{"compound": "LiF2", "space_group": "P-1", "method": "r2SCAN", "volume of the conventional unit cell [Å³]": 66.94, "number of atoms in the cell": 6}
{"compound": "W2O5Cl2", "space_group": "Cmm2", "method": "r2SCAN+D4", "conventional cell volume [Å³]": 335.2, "number of formula units Z": 2}